MS-PBEl run on SrPdAg₄ (P-6m2) (remark: doubtful: it includes the strain energy of another functional's geometry) finished: E_f = -0.3 eV per atom
GGA-PBEsol run on V₃Mn₂Fe (P4/mmm) finished: E_f = -0.3 eV per atom
r²SCAN run on AcRuSiH (P4/nmm) finished: E_f = -0.8 eV per atom
MS-PBEl run on Mn2CuIn (F-43m) (remark: doubtful: it includes the strain energy of another functional's geometry) finished: E_f = 0.0 eV per atom
GGA-PBEsol run on GaAl₆P₆Sb (R3m) finished: E_f = -0.4 eV per atom
r²SCAN run on Y₂PtAu (Pmc2₁) finished: E_f = -1.2 eV per atom
r²SCAN run on ordered LaNi₂Sn₁.₅Ge₀.₅ (P-4m2) finished: E_f = -0.6 eV per atom
r²SCAN run on BaVTeO₆ (P-31c) finished: E_f = -2.2 eV per atom
r²SCAN run on fluorite-type PbO₂ finished: E_f = -0.8 eV per atom [observed: PbO2 (plattnerite, P42/mnm): formation enthalpy = -277.4 kJ/mol (298.15 K)]
r²SCAN run on Hf₂RhAs (P2₁/m) finished: E_f = -1.0 eV per atom
B3LYP run on BaSn₅ (P6/mmm) finished: E_f = -0.1 eV per atom
r2SCAN+rVV10 run on FrCuCrTe₃ (P2₁/m) finished: E_f = -0.6 eV per atom
r²SCAN run on Ni3In2S2 (R-3m) finished: E_f = -0.5 eV per atom
HSEsol run on Rb₂Zn₃(SeO₃)₄ (P2₁/c) finished: E_f = -1.3 eV per atom
r2SCAN+rVV10 run on Na3PTe4 (I-43m) finished: E_f = -0.6 eV per atom
GGA-PBEsol run on RbKMgCl₄ (I4mm) finished: E_f = -2.0 eV per atom